tetragonal MoSi(100) in P4/nmm, outermost layer half a plane of MoSi, subsurface MoSi / r²SCAN / surface energy per unit area 2.97 J m⁻²
C12H12Br2CdN2 in C2/c / r2SCAN+rVV10 / second-order elastic constant C$_{44}$ 1.3 GPa / second-order elastic constant C$_{55}$ 11.9 GPa / second-order elastic constant C$_{66}$ 2.4 GPa / second-order elastic constant C$_{15}$ 6.0 GPa / second-order elastic constant C$_{25}$ -1.1 GPa / second-order elastic constant C$_{35}$ 1.9 GPa
monoclinic Sr$_4$PBr$_5$ in C2/m / r2SCAN+rVV10 / rms vibrational amplitude of strontium along a single axis at T = 298 K 0.128 Å / rms vibrational amplitude of phosphorus along a single axis at T = 298 K 0.107 Å / rms vibrational amplitude of bromine along a single axis at T = 298 K 0.159 Å
cubic Co$_8$MnS$_8$ in Fm$\bar{3}$m / r²SCAN / unscreened plasma energy of the conduction electrons 1.54 eV / position of the lowest plasmon resonance 22.18 eV / localized surface plasmon resonance quality factor −ε$_1$/ε$_2$ at 633 nm 0.11 / α$_s$ (opaque sample) 44 % / daylight transmittance of a 10 nm film 27 % / average interband dielectric loss factor ε″ over the 800–2500 nm band 34
monoclinic BiScO$_3$ in C2/c, bismuth antisite on the scandium site (Bi$_{Sc}$), Wyckoff 4c, x = 0.25, y = 0.25, z = 0, in the chemical potential limit that most favors the defect / r2SCAN with HSE06 band edges (remark: further charges may be stable) / formation energy in the +2 charge state with the Fermi level at the valence band maximum -2.50 eV
monoclinic Ge$_3$As$_6$S in C2/m / r2SCAN+rVV10 / ΔE$_f$ -0.09 eV atom⁻¹
tetragonal K$_3$IrO$_4$ in I4/mmm / r²SCAN / μ$_{0M}$ 0.17 T
cubic CsRb$_2$As in Fm$\bar{3}$m / GGA-PBEsol / lowest Γ-point phonon frequency excluding acoustic modes (imaginary reported as negative) 48.19 cm-1 / birefringence Δn (n$_e$ − n$_o$) 0.000
hexagonal Tb$_3$CuSnS$_7$ in P6$_3$, sulfur monovacancy (V$_{S}$), Wyckoff 6c, x = 0.08, y = 0.56, z = 0.26, in the chemical potential limit that most favors the defect / r2SCAN with HSE06 band edges (remark: further charges may be stable) / formation energy in the +2 charge state with the Fermi level at the valence band maximum -0.26 eV / formation energy in the +1 charge state with the Fermi level at the valence band maximum 0.79 eV / formation energy in the 0 charge state with the Fermi level at the valence band maximum 1.24 eV
tetragonal V$_3$Ag$_2$ in I4/mmm / vdW-DF3-opt1 / ΔE$_f$ 0.13 eV atom⁻¹
post-perovskite CaRuO$_3$ / r²SCAN / rms vibrational amplitude of Ca in the a direction at 298 K 0.065 Å / √⟨u_b²⟩ of Ca at 298 K 0.074 Å / √⟨u_c²⟩ of Ca at 298 K 0.080 Å / rms vibrational amplitude of Ru in the a direction at 298 K 0.049 Å / √⟨u_b²⟩ of Ru at 298 K 0.054 Å / √⟨u_c²⟩ of Ru at 298 K 0.052 Å
trigonal Pb$_7$Sn$_2$ in P$\bar{3}$1m / GGA-PBEsol / V/N 29.3 Å3/atom
trigonal ScCu$_2$YO$_4$ in P$\bar{3}$m1, keeping the ScCu$_2$InO$_4$ lattice / r²SCAN / average nearest-neighbor distance ⟨d$_{NN}$⟩ 1.893 Å / mean distance between the yttrium site and the 6 closest atoms 2.202 Å
hexagonal La$_3$Co$_3$Sn in P6$_3$/m / r²SCAN / electric field gradient (EFG) V$_{zz}$ at lanthanum nuclei -11.4 ×10²¹ V/m² / EFG asymmetry (La) 0.07 / size of the La NMR quadrupolar coupling C$_Q$ 56.8 MHz / highest zero-field quadrupole resonance frequency of the La nuclei 12.2 MHz / electric field gradient (EFG) V$_{zz}$ at cobalt nuclei 4.34 ×10²¹ V/m² / EFG asymmetry (Co) 0.00
tetragonal ScMn$_2$In$_4$ in I4/mmm / HISS / density of states within about 0.2 eV of the Fermi energy 0.363 states/eV per atom / electron spin polarization in an energy window around E$_F$ -6.65 % / maximum site-projected spin moment 4.464 μB
monoclinic TiSnO$_3$ in P2$_1$/m / r2SCAN+rVV10 / ΔE$_{hull}$ 68 meV atom⁻¹ / atomization energy per atom 5.93 eV atom⁻¹ / ρ 5.08 g/cm^3 / ΔE$_f$ with SOC -2.541 eV atom⁻¹